monoclinic Al6C3Te2S (C2, #5) by DFT-r2SCAN => mean distance from S to its 4 nearest neighbours 2.441 Å, mean distance from Te to its 4 nearest neighbours 2.603 Å